DFT results

We ran DFT-r2SCAN on InZr₃C₂ (space group P6₃/mmc) and found that its volume of the conventional unit cell (12 atoms) is 199.7 Å³.